Computed values

crystal	space group	case	functional	lattice thermal conductivity (a) [W/(m K)]	lattice thermal conductivity (b) [W/(m K)]	lattice thermal conductivity (c) [W/(m K)]
BaCuSi2O6	I41/acd	at 600 K	r2SCAN	1.8	1.8	0.50